Ac2Ga2S [R-3m]; r2SCAN+rVV10; formation energy relative to the convex hull: 0.0 meV/atom; cohesive energy of the solid: 4.79 eV/atom; DOS at EF: 0.37 per eV per atom; bare electronic specific heat coefficient γ: 4.30 mJ/(mol K²); density ρ: 7.71 g cm⁻³; ΔEf with SOC: -1.419 eV/atom
PuNi4Cd [F-43m]; r²SCAN; formation energy relative to the convex hull: 0.0 meV/atom; cohesive energy of the solid: 4.04 eV/atom; DOS at EF: 0.89 per eV per atom; bare electronic specific heat coefficient γ: 12.54 mJ/(mol K²); density ρ: 11.45 g cm⁻³; ΔEf with SOC: -0.252 eV/atom
CoNi6Rh [P4/mmm]; r²SCAN; formation energy relative to the convex hull: 18 meV/atom; cohesive energy of the solid: 4.75 eV/atom; DOS at EF: 0.99 per eV per atom; bare electronic specific heat coefficient γ: 18.72 mJ/(mol K²); density ρ: 9.63 g cm⁻³
U2Ni21B6 [Fm-3m]; r²SCAN; formation energy relative to the convex hull: 0.0 meV/atom; cohesive energy of the solid: 5.33 eV/atom; DOS at EF: 0.77 per eV per atom; bare electronic specific heat coefficient γ: 52.8 mJ/(mol K²); density ρ: 10.04 g cm⁻³; ΔEf with SOC: -0.321 eV/atom
NiRh6Ir5 [Cmmm]; r²SCAN; formation energy relative to the convex hull: 23 meV/atom; cohesive energy of the solid: 6.08 eV/atom; DOS at EF: 1.02 per eV per atom; bare electronic specific heat coefficient γ: 29.0 mJ/(mol K²); density ρ: 16.55 g cm⁻³; ΔEf with SOC: -0.014 eV/atom
CaMgCuGe2 [I-4m2]; r²SCAN; formation energy relative to the convex hull: 34 meV/atom; cohesive energy of the solid: 3.53 eV/atom; DOS at EF: 0.20 per eV per atom; bare electronic specific heat coefficient γ: 2.40 mJ/(mol K²); density ρ: 4.70 g cm⁻³
Fe2Pd6Cu [Fmmm]; r²SCAN; formation energy relative to the convex hull: 0.0 meV/atom; cohesive energy of the solid: 4.37 eV/atom; DOS at EF: 0.55 per eV per atom; bare electronic specific heat coefficient γ: 11.70 mJ/(mol K²); density ρ: 10.64 g cm⁻³
rocksalt TmAs [Fm-3m]; r²SCAN; formation energy relative to the convex hull: 0.0 meV/atom; DOS at EF: 0.08 per eV per atom; bare electronic specific heat coefficient γ: 0.38 mJ/(mol K²); density ρ: 8.66 g cm⁻³